Simulation summary

Calculations on FrMgInF6 [Imma] with DFT (r2SCAN) yield a mean Bader charge (Fr) of 0.96 e, a mean Bader charge (Mg) of 1.80 e, a mean Bader charge (In) of 2.20 e and a mean Bader charge (F) of -0.83 e.